First-principles data

Within r2SCAN, AuCuPd3 [C2/c, monoclinic] is found to have an energy above hull of 13 meV/atom, a cohesive energy of 4.00 eV/atom, a states at Fermi level of 0.74 per eV per atom, an unenhanced Sommerfeld coefficient of 8.70 mJ/(mol K²), a density of 12.98 g/cm³ and a formation energy with spin-orbit coupling of -0.087 eV/atom.

Bi2Sc4SbAs [P2/m, monoclinic] was studied in r2SCAN+rVV10, where its energy above hull equals 32 meV/atom, its cohesive energy equals 4.56 eV/atom, its states at Fermi level equals 0.16 per eV per atom, its unenhanced Sommerfeld coefficient equals 2.96 mJ/(mol K²), its density equals 6.69 g/cm³ and its formation energy with spin-orbit coupling equals -1.080 eV/atom.

ZnNi3Pa2Ge4 [P-4m2, tetragonal] was studied in r2SCAN, where its energy above hull equals 16 meV/atom, its cohesive energy equals 4.90 eV/atom, its states at Fermi level equals 0.44 per eV per atom, its unenhanced Sommerfeld coefficient equals 10.3 mJ/(mol K²), its density equals 10.21 g/cm³ and its formation energy with spin-orbit coupling equals -0.539 eV/atom.

AuHf3C [Cmcm, orthorhombic] was studied in r2SCAN, where its energy above hull equals 0.0 meV/atom, its cohesive energy equals 6.79 eV/atom, its states at Fermi level equals 0.43 per eV per atom, its unenhanced Sommerfeld coefficient equals 5.10 mJ/(mol K²), its density equals 14.21 g/cm³ and its formation energy with spin-orbit coupling equals -0.792 eV/atom.

Within r2SCAN, SnRhLa4 [C2/c, monoclinic] is found to have an energy above hull of 94 meV/atom, a cohesive energy of 4.68 eV/atom, a states at Fermi level of 0.79 per eV per atom, an unenhanced Sommerfeld coefficient of 11.22 mJ/(mol K²), a density of 6.77 g/cm³ and a formation energy with spin-orbit coupling of -0.606 eV/atom.

W4AmKO12 [P4/mmm, tetragonal] was studied in r2SCAN+U, where its energy above hull equals 60 meV/atom, its states at Fermi level equals 0.18 per eV per atom, its unenhanced Sommerfeld coefficient equals 7.7 mJ/(mol K²), its density equals 8.60 g/cm³ and its states at Fermi level with spin-orbit coupling equals 0.34 per eV per atom.

Pu3PaBa4O12 [C2/m, monoclinic] was studied in r2SCAN, where its energy above hull equals 14 meV/atom, its cohesive energy equals 6.33 eV/atom, its states at Fermi level equals 0.24 per eV per atom, its unenhanced Sommerfeld coefficient equals 11.6 mJ/(mol K²), its density equals 8.22 g/cm³ and its formation energy with spin-orbit coupling equals -3.425 eV/atom.

Within r2SCAN, PdFeAs6 [C2/m, monoclinic] is found to have an energy above hull of 0.0 meV/atom, a cohesive energy of 3.46 eV/atom, a states at Fermi level of 0.014 per eV per atom, an unenhanced Sommerfeld coefficient of 0.24 mJ/(mol K²) and a density of 6.84 g/cm³.

Au2PtMg6 [Immm, orthorhombic] was studied in r2SCAN, where its energy above hull equals 72 meV/atom, its cohesive energy equals 3.05 eV/atom, its states at Fermi level equals 0.43 per eV per atom, its unenhanced Sommerfeld coefficient equals 9.09 mJ/(mol K²), its density equals 6.38 g/cm³ and its formation energy with spin-orbit coupling equals -0.519 eV/atom.

Within r2SCAN, WPt4Cu [C2/m] is found to have an energy above hull of 58 meV/atom, a cohesive energy of 5.98 eV/atom, a states at Fermi level of 0.53 per eV per atom, an unenhanced Sommerfeld coefficient of 7.50 mJ/(mol K²), a density of 19.26 g/cm³ and a formation energy with spin-orbit coupling of -0.200 eV/atom.

Within r2SCAN, Al3La9N2 [P-3m1, trigonal] is found to have an energy above hull of 44 meV/atom, a cohesive energy of 4.64 eV/atom, a states at Fermi level of 0.60 per eV per atom, an unenhanced Sommerfeld coefficient of 19.9 mJ/(mol K²) and a density of 5.77 g/cm³.

Within r2SCAN+rVV10, RhNiTe4 [P2/m, monoclinic] is found to have an energy above hull of 4 meV/atom, a cohesive energy of 3.82 eV/atom, a states at Fermi level of 0.32 per eV per atom, an unenhanced Sommerfeld coefficient of 4.56 mJ/(mol K²), a density of 7.95 g/cm³ and a formation energy with spin-orbit coupling of -0.355 eV/atom.

Sc3RuZn2 [Cmmm] was studied in r2SCAN, where its energy above hull equals 1 meV/atom, its cohesive energy equals 4.07 eV/atom, its states at Fermi level equals 0.43 per eV per atom, its unenhanced Sommerfeld coefficient equals 6.00 mJ/(mol K²) and its density equals 5.72 g/cm³.

AlZn2Pd4Ca [R-3m, rhombohedral] was studied in r2SCAN, where its energy above hull equals 62 meV/atom, its cohesive energy equals 3.80 eV/atom, its states at Fermi level equals 0.42 per eV per atom, its unenhanced Sommerfeld coefficient equals 7.92 mJ/(mol K²) and its density equals 7.85 g/cm³.

Al9Co3Sc2 [Cmcm, orthorhombic] was studied in r2SCAN, where its energy above hull equals 0.0 meV/atom, its cohesive energy equals 4.44 eV/atom, its states at Fermi level equals 0.41 per eV per atom, its unenhanced Sommerfeld coefficient equals 13.6 mJ/(mol K²) and its density equals 4.13 g/cm³.

ZnMoTi2 [P4/mmm, tetragonal] was studied in r2SCAN, where its energy above hull equals 31 meV/atom, its cohesive energy equals 4.30 eV/atom, its states at Fermi level equals 0.92 per eV per atom, its unenhanced Sommerfeld coefficient equals 8.64 mJ/(mol K²) and its density equals 6.94 g/cm³.

RuVTi [Cmcm, orthorhombic] was studied in r2SCAN, where its energy above hull equals 73 meV/atom, its cohesive energy equals 5.70 eV/atom, its states at Fermi level equals 0.41 per eV per atom, its unenhanced Sommerfeld coefficient equals 2.88 mJ/(mol K²) and its density equals 7.86 g/cm³.

Zn16AuSc2 [R3m, rhombohedral] was studied in r2SCAN, where its energy above hull equals 2 meV/atom, its cohesive energy equals 2.08 eV/atom, its states at Fermi level equals 0.28 per eV per atom, its unenhanced Sommerfeld coefficient equals 12.7 mJ/(mol K²), its density equals 7.74 g/cm³ and its formation energy with spin-orbit coupling equals -0.238 eV/atom.

SnCo2La2 [Cmmm, orthorhombic] was studied in r2SCAN, where its energy above hull equals 135 meV/atom, its cohesive energy equals 4.44 eV/atom, its states at Fermi level equals 0.62 per eV per atom, its unenhanced Sommerfeld coefficient equals 7.30 mJ/(mol K²), its density equals 7.19 g/cm³ and its formation energy with spin-orbit coupling equals -0.326 eV/atom.

CdAgLa [P-6m2, hexagonal] was studied in r2SCAN, where its energy above hull equals 0.0 meV/atom, its cohesive energy equals 2.98 eV/atom, its states at Fermi level equals 0.55 per eV per atom, its unenhanced Sommerfeld coefficient equals 3.84 mJ/(mol K²) and its density equals 7.79 g/cm³.

LaVB4 [P6/mmm] was studied in r2SCAN, where its energy above hull equals 149 meV/atom, its cohesive energy equals 6.11 eV/atom, its states at Fermi level equals 0.20 per eV per atom, its unenhanced Sommerfeld coefficient equals 2.88 mJ/(mol K²) and its density equals 6.19 g/cm³.

Cu3Li4RbCl12 [Im-3, cubic] was studied in r2SCAN, where its energy above hull equals 44 meV/atom, its cohesive energy equals 3.08 eV/atom, its states at Fermi level equals 0.70 per eV per atom, its unenhanced Sommerfeld coefficient equals 33.0 mJ/(mol K²) and its density equals 2.95 g/cm³.

Within r2SCAN, BaLaGe [Cmcm] is found to have an energy above hull of 95 meV/atom, a cohesive energy of 3.92 eV/atom, a states at Fermi level of 0.09 per eV per atom, an unenhanced Sommerfeld coefficient of 0.66 mJ/(mol K²) and a density of 5.22 g/cm³.

Within r2SCAN, Zn2Au4Pd3 [C2/m, monoclinic] is found to have an energy above hull of 97 meV/atom, a cohesive energy of 3.44 eV/atom, a states at Fermi level of 0.30 per eV per atom, an unenhanced Sommerfeld coefficient of 6.39 mJ/(mol K²), a density of 13.96 g/cm³ and a formation energy with spin-orbit coupling of -0.225 eV/atom.